DFT results

Calculations on CaMg2Pd (Cmcm) with r2SCAN yield an EFG tensor eigenvalue Vzz for Ca of 2.43 ×10²¹ V/m², an EFG asymmetry (Ca) of 0.68, a Ca quadrupolar coupling magnitude of 2.40 MHz, a highest nuclear quadrupole resonance frequency of calcium of 0.489 MHz, an EFG tensor eigenvalue Vzz for Mg of 0.85 ×10²¹ V/m² and an EFG asymmetry (Mg) of 0.97. Calculations on a Bi interstitial in Bi14O16(SeO4)5 (C2, no. 5) with HSE06 yield a charge-state transition level (3+/+) referenced to the VBM of 2.43 eV and a charge-state transition level (3+/+) under the CBM of 1.43 eV. Calculations on Ca vacancy in Ca2ThSi8O20 (I422) with HSE06 (remark: further charges may be stable) yield a charge-state transition level (-/2-) referenced to the VBM of 1.74 eV and a charge-state transition level (-/2-) under the CBM of 5.05 eV. With r2SCAN, we obtain for Li6Au5Cd (Immm, no. 71) a Bader volume averaged over Li sites of 3.2 Å³, a Bader volume averaged over Au sites of 27.9 Å³ and a Bader volume averaged over Cd sites of 22.9 Å³. With r²SCAN and r²SCAN+rVV10, we obtain for BaAg2HfS4 (I222) (remark: signs depend on the cell's orientation) an ionic contribution to the electro-optic coefficient r52 of -3.87 pm/V, an ionic contribution to the electro-optic coefficient r41 of -2.67 pm/V and an ionic contribution to the electro-optic coefficient r63 of -2.59 pm/V. With r²SCAN's bands fitted to HSE06's (with spin-orbit coupling), we obtain for K2AgP (Cmcm) an Eg of the adopted band structure in HSE06 with spin-orbit interaction of 1.82 eV. Calculations on Ag(111) on B-ended VB2(0001) (aluminium diboride structure) with r²SCAN+rVV10 yield a work of separation of 2.44 J m⁻², a work of adhesion Wad (at most 2γ_metal) of 2.44 J m⁻², a wetting angle of 13 ° and a film–substrate separation of 2.20 Å. With HSE06+D3, we obtain for an atomically thin sheet of rhenium ditelluride (ReTe2) (P-1, no. 2) (2 layers thick) a cleavage energy of 0.33 J m⁻². With r2SCAN, we obtain for Ba2(CO3)F2 (Pbcn, no. 60) a mean phonon frequency ⟨ω⟩ for Ba atoms of 106 1/cm, a mean phonon frequency ⟨ω⟩ for C atoms of 989 1/cm, a mean phonon frequency ⟨ω⟩ for O atoms of 468 1/cm and a mean phonon frequency ⟨ω⟩ for F atoms of 223 1/cm. Calculations on RhAuCu4 (F-43m, no. 216) with PBEsol yield an intrinsic resistivity at 300 K of 7.1 micro-ohm cm. Calculations on tetragonal MoO2 (100)/MgV2O6 (001), lattice match 2 with r²SCAN+rVV10 with HSE06 band edges (remark: this method failed a lab check: a barrier's change between two metals on one substrate) yield an electron injection barrier of 1.24 eV and a hole injection barrier of 2.74 eV. With PBEsol, we obtain for Ce substituting for Gd in Gd2BiO2 (I4/mmm) (25% Ce) a DOS within ~0.4 eV of EF of 1.323 states/eV per atom, a net μ_spin per cell of 21.06 μB and a largest local magnetic moment (spin contribution) of 6.751 μB. Calculations on LuRhIn (Pnma, no. 62) with r2SCAN yield a mean interband ε″ (800–2500 nm) of 37. Calculations on UCr4C4 (I4/m) with r2SCAN yield an elastic shear modulus of 118 GPa, a modulus of elasticity of 293 GPa, a Poisson's ratio ν of 0.24, a calculated density of 8.39 g/cm^3, a bulk modulus of 188 GPa and an elastic anisotropy index Aᵁ of 0.12. Calculations on Ca2Pt12Si7 (P-3) with r2SCAN yield a B0 of 190 GPa. With HSEsol, we obtain for Ag16BiAl7B8Se32 (P-4, no. 81) a net spin moment of 0.00 Bohr magnetons per atom.